compound & symmetry & theory & wavelength of the dip in reflectivity [nm] & reflectance at the dip minimum [%] \\
\hline
Rh4 Zn3 Zr1 & P4/mmm & DFT (r2SCAN) & 490 & 50 \\